{"formula": "PbTa2V2O11", "sg": "R-3m, rhombohedral", "case": "CB electrons", "xc": "r2SCAN+SOC", "highest power factor over relaxation time (300 K) [×10¹⁰ W/(m K² s)]": 11, "highest power factor over relaxation time (600 K) [×10¹⁰ W/(m K² s)]": 24, "highest power factor over relaxation time (900 K) [×10¹⁰ W/(m K² s)]": 32}
{"formula": "ordered Mg0.25Cd0.5Zn0.25Te", "sg": "I-4, tetragonal", "case": "hole carriers", "xc": "HSE06+SOC", "highest power factor over relaxation time (300 K) [×10¹⁰ W/(m K² s)]": 6.3, "highest power factor over relaxation time (600 K) [×10¹⁰ W/(m K² s)]": 18, "highest power factor over relaxation time (900 K) [×10¹⁰ W/(m K² s)]": 34}
{"formula": "MgIn2Te2Se2", "sg": "C2, monoclinic", "case": "hole carriers", "xc": "r2SCAN+SOC", "highest power factor over relaxation time (with a coefficient of at least 100 microvolt per K, 300 K) [×10¹⁰ W/(m K² s)]": 6.9}
{"formula": "Ga4As3N", "sg": "P-43m, cubic", "case": "hole carriers", "xc": "HSE06+SOC", "highest power factor over relaxation time (300 K) [×10¹⁰ W/(m K² s)]": 15, "highest power factor over relaxation time (600 K) [×10¹⁰ W/(m K² s)]": 57, "highest power factor over relaxation time (900 K) [×10¹⁰ W/(m K² s)]": 100}
{"formula": "YInO3", "sg": "P6_3cm, hexagonal", "case": "hole carriers", "xc": "HSE06+SOC", "highest power factor over relaxation time (300 K) [×10¹⁰ W/(m K² s)]": 28, "highest power factor over relaxation time (600 K) [×10¹⁰ W/(m K² s)]": 42}
{"formula": "double perovskite Ba2YNbO6", "case": "hole carriers", "xc": "HSE06+SOC", "highest power factor over relaxation time (300 K) [×10¹⁰ W/(m K² s)]": 35, "highest power factor over relaxation time (600 K) [×10¹⁰ W/(m K² s)]": 62, "highest power factor over relaxation time (900 K) [×10¹⁰ W/(m K² s)]": 76}
{"formula": "BaLaAuTe3", "sg": "Cmcm, orthorhombic", "case": "CB electrons", "xc": "r2SCAN+SOC", "remark": "The undoped crystal's own electrons and holes change the coefficient by 10 μV/K or more up to 10¹⁸ per cm³ at 900 K, and the second set's often at heavier doping and lower temperature too. Those values hang on the gap, and on giving electrons and holes the same relaxation time. r2SCAN usually makes a gap too narrow. HSE06 gives these bands a gap of 1.17 eV", "highest power factor over relaxation time (300 K) [×10¹⁰ W/(m K² s)]": 5.3, "highest power factor over relaxation time (600 K) [×10¹⁰ W/(m K² s)]": 14, "highest power factor over relaxation time (900 K) [×10¹⁰ W/(m K² s)]": 23}
{"formula": "La(CN2)F", "sg": "Cmcm, orthorhombic", "case": "CB electrons", "xc": "r2SCAN+SOC", "highest power factor over relaxation time (300 K) [×10¹⁰ W/(m K² s)]": 3.9, "highest power factor over relaxation time (600 K) [×10¹⁰ W/(m K² s)]": 10, "highest power factor over relaxation time (900 K) [×10¹⁰ W/(m K² s)]": 16}
{"formula": "CsCl-type IrGa", "case": "CB electrons", "xc": "r2SCAN+SOC", "remark": "The undoped crystal's own electrons and holes change the coefficient by 10 μV/K or more up to 10²¹ per cm³ at 300 K, up to 10²¹ at 600 K and up to 10²¹ at 900 K, and the second set's often at heavier doping and lower temperature too. Those values hang on the overlap, and on giving electrons and holes the same relaxation time", "highest power factor over relaxation time (300 K) [×10¹⁰ W/(m K² s)]": 0.18, "highest power factor over relaxation time (600 K) [×10¹⁰ W/(m K² s)]": 1.5, "highest power factor over relaxation time (900 K) [×10¹⁰ W/(m K² s)]": 5.0}
{"formula": "ThAs2", "sg": "Pnma, orthorhombic", "case": "CB electrons", "xc": "HSE06+SOC", "highest power factor over relaxation time (300 K) [×10¹⁰ W/(m K² s)]": 3.9, "highest power factor over relaxation time (600 K) [×10¹⁰ W/(m K² s)]": 12, "highest power factor over relaxation time (900 K) [×10¹⁰ W/(m K² s)]": 20}
{"formula": "OsGe2", "sg": "C2/m, monoclinic", "case": "hole carriers", "xc": "r2SCAN+SOC", "remark": "The undoped crystal's own electrons and holes change the coefficient by 10 μV/K or more up to 10²⁰ per cm³ at 300 K, up to 10²⁰ at 600 K and up to 10²¹ at 900 K, and the second set's often at heavier doping and lower temperature too. Those values hang on the overlap, and on giving electrons and holes the same relaxation time. HSE06 gives these bands a gap of 0.22 eV", "highest power factor over relaxation time (with a coefficient of at least 100 microvolt per K, 600 K) [×10¹⁰ W/(m K² s)]": 33, "highest power factor over relaxation time (with a coefficient of at least 100 microvolt per K, 900 K) [×10¹⁰ W/(m K² s)]": 45}
{"formula": "zeta-V2O5", "sg": "C2/m", "case": "electrons", "xc": "HSE06+SOC", "highest power factor over relaxation time (300 K) [×10¹⁰ W/(m K² s)]": 8.3, "highest power factor over relaxation time (600 K) [×10¹⁰ W/(m K² s)]": 13, "highest power factor over relaxation time (900 K) [×10¹⁰ W/(m K² s)]": 17}
{"formula": "CuScHfSe4", "sg": "Imma, orthorhombic", "case": "hole carriers", "xc": "HSE06+SOC", "highest power factor over relaxation time (with a coefficient of at least 100 microvolt per K, 300 K) [×10¹⁰ W/(m K² s)]": 4.7, "highest power factor over relaxation time (with a coefficient of at least 100 microvolt per K, 900 K) [×10¹⁰ W/(m K² s)]": 29}
{"formula": "ordered Sn0.25Ge0.75Te", "sg": "Pmn2_1, orthorhombic", "case": "CB electrons", "xc": "r2SCAN+SOC", "remark": "The undoped crystal's own electrons and holes change the coefficient by 10 μV/K or more up to 10¹⁸ per cm³ at 600 K and up to 10¹⁹ at 900 K, and the second set's often at heavier doping and lower temperature too. Those values, of which some even have their sign reversed, hang on the gap, and on giving electrons and holes the same relaxation time. r2SCAN usually makes a gap too narrow. HSE06 gives these bands a gap of 0.64 eV", "highest power factor over relaxation time (300 K) [×10¹⁰ W/(m K² s)]": 26, "highest power factor over relaxation time (600 K) [×10¹⁰ W/(m K² s)]": 86, "highest power factor over relaxation time (900 K) [×10¹⁰ W/(m K² s)]": 150}
{"formula": "Li2La2Ti3O10", "sg": "I4/mmm", "case": "holes", "xc": "HSE06+SOC", "highest power factor over relaxation time (300 K) [×10¹⁰ W/(m K² s)]": 29, "highest power factor over relaxation time (600 K) [×10¹⁰ W/(m K² s)]": 52, "highest power factor over relaxation time (900 K) [×10¹⁰ W/(m K² s)]": 61}
{"formula": "KMgBO3", "sg": "P2_13, cubic", "case": "hole carriers", "xc": "HSE06+SOC", "remark": "The holes are so heavy that they may hop rather than move in bands, which the calculation assumes", "highest power factor over relaxation time (300 K) [×10¹⁰ W/(m K² s)]": 16, "highest power factor over relaxation time (600 K) [×10¹⁰ W/(m K² s)]": 16, "highest power factor over relaxation time (900 K) [×10¹⁰ W/(m K² s)]": 15}
{"formula": "BaTeS2", "sg": "Imm2", "case": "electrons", "xc": "r2SCAN+SOC", "remark": "The undoped crystal's own electrons and holes change the coefficient by 10 μV/K or more up to 10¹⁸ per cm³ at 900 K, and the second set's often at heavier doping and lower temperature too. Those values hang on the gap, and on giving electrons and holes the same relaxation time. r2SCAN usually makes a gap too narrow. HSE06 gives these bands a gap of 1.64 eV", "highest power factor over relaxation time (with a coefficient of at least 100 microvolt per K, 300 K) [×10¹⁰ W/(m K² s)]": 7.3}
{"formula": "CsAu3Se2", "sg": "P-3m1, trigonal", "case": "hole carriers", "xc": "r2SCAN+SOC", "highest power factor over relaxation time (with a coefficient of at least 100 microvolt per K, 300 K) [×10¹⁰ W/(m K² s)]": 6.4}
{"formula": "Na2Sb2(C2O4)F6", "sg": "C2/c", "case": "holes", "xc": "r2SCAN+SOC", "highest power factor over relaxation time (300 K) [×10¹⁰ W/(m K² s)]": 7.1, "highest power factor over relaxation time (600 K) [×10¹⁰ W/(m K² s)]": 15, "highest power factor over relaxation time (900 K) [×10¹⁰ W/(m K² s)]": 21}
{"formula": "baryte (BaSO4)", "case": "CB electrons", "xc": "r2SCAN+SOC", "highest power factor over relaxation time (with a coefficient of at least 100 microvolt per K, 300 K) [×10¹⁰ W/(m K² s)]": 2.9, "highest power factor over relaxation time (with a coefficient of at least 100 microvolt per K, 600 K) [×10¹⁰ W/(m K² s)]": 7.5}
{"formula": "ordered InSe0.5S0.5", "sg": "R3m, rhombohedral", "case": "CB electrons", "xc": "r2SCAN+SOC", "remark": "The undoped crystal's own electrons and holes change the coefficient by 10 μV/K or more up to 10¹⁸ per cm³ at 300 K, up to 10¹⁹ at 600 K and up to 10²⁰ at 900 K, and the second set's often at heavier doping and lower temperature too. Those values hang on the gap, and on giving electrons and holes the same relaxation time. r2SCAN usually makes a gap too narrow. HSE06 gives these bands a gap of 0.49 eV", "highest power factor over relaxation time (300 K) [×10¹⁰ W/(m K² s)]": 20, "highest power factor over relaxation time (600 K) [×10¹⁰ W/(m K² s)]": 64, "highest power factor over relaxation time (900 K) [×10¹⁰ W/(m K² s)]": 110}
{"formula": "NdN", "sg": "Fm-3m, cubic", "case": "hole carriers", "xc": "HSE06 hybrid DFT", "highest power factor over relaxation time (with a coefficient of at least 100 microvolt per K, 300 K) [×10¹⁰ W/(m K² s)]": 27}
{"formula": "Ba3TiSn2O9", "sg": "P-3m1, trigonal", "case": "CB electrons", "xc": "HSE06+SOC", "highest power factor over relaxation time (300 K) [×10¹⁰ W/(m K² s)]": 5.1, "highest power factor over relaxation time (600 K) [×10¹⁰ W/(m K² s)]": 9.8, "highest power factor over relaxation time (900 K) [×10¹⁰ W/(m K² s)]": 17}
{"formula": "CaGaAlSe4", "sg": "P4/nbm, tetragonal", "case": "CB electrons", "xc": "r2SCAN+SOC", "highest power factor over relaxation time (with a coefficient of at least 100 microvolt per K, 300 K) [×10¹⁰ W/(m K² s)]": 7.8}
{"formula": "YScO2Se", "sg": "P2_1/m, monoclinic", "case": "CB electrons", "xc": "HSE06+SOC", "highest power factor over relaxation time (300 K) [×10¹⁰ W/(m K² s)]": 7.1, "highest power factor over relaxation time (600 K) [×10¹⁰ W/(m K² s)]": 20, "highest power factor over relaxation time (900 K) [×10¹⁰ W/(m K² s)]": 37}
{"formula": "SrLa2F8", "sg": "Cm, monoclinic", "case": "hole carriers", "xc": "r2SCAN+SOC", "highest power factor over relaxation time (300 K) [×10¹⁰ W/(m K² s)]": 12, "highest power factor over relaxation time (600 K) [×10¹⁰ W/(m K² s)]": 15, "highest power factor over relaxation time (900 K) [×10¹⁰ W/(m K² s)]": 14}
{"formula": "C12H16Br2N2Na2O7S2", "sg": "C2", "case": "electrons", "xc": "HSE06+SOC", "remark": "The electrons are so heavy that they may hop rather than move in bands, which the calculation assumes", "highest power factor over relaxation time (300 K) [×10¹⁰ W/(m K² s)]": 8.3}
{"formula": "VSbO5", "sg": "C2/c, monoclinic", "case": "CB electrons", "xc": "r2SCAN+SOC", "highest power factor over relaxation time (300 K) [×10¹⁰ W/(m K² s)]": 4.9, "highest power factor over relaxation time (600 K) [×10¹⁰ W/(m K² s)]": 13, "highest power factor over relaxation time (900 K) [×10¹⁰ W/(m K² s)]": 22}
{"formula": "Sr2Te3O8", "sg": "C2/c", "case": "electrons", "xc": "HSE06+SOC", "highest power factor over relaxation time (300 K) [×10¹⁰ W/(m K² s)]": 12}
{"formula": "Ag2Mo3Te3O16", "sg": "C2, monoclinic", "case": "hole carriers", "xc": "HSE06+SOC", "remark": "The holes are so heavy that they may hop rather than move in bands, which the calculation assumes", "highest power factor over relaxation time (300 K) [×10¹⁰ W/(m K² s)]": 3.9, "highest power factor over relaxation time (600 K) [×10¹⁰ W/(m K² s)]": 4.2, "highest power factor over relaxation time (900 K) [×10¹⁰ W/(m K² s)]": 3.7}
{"formula": "ordered Ga0.75Al0.25P", "sg": "I-42m, tetragonal", "case": "hole carriers", "xc": "HSE06+SOC", "highest power factor over relaxation time (300 K) [×10¹⁰ W/(m K² s)]": 16, "highest power factor over relaxation time (600 K) [×10¹⁰ W/(m K² s)]": 46, "highest power factor over relaxation time (900 K) [×10¹⁰ W/(m K² s)]": 81}
{"formula": "Mg2B24C", "sg": "P-4n2, tetragonal", "case": "CB electrons", "xc": "r2SCAN+SOC", "highest power factor over relaxation time (300 K) [×10¹⁰ W/(m K² s)]": 6.2, "highest power factor over relaxation time (600 K) [×10¹⁰ W/(m K² s)]": 22, "highest power factor over relaxation time (900 K) [×10¹⁰ W/(m K² s)]": 41}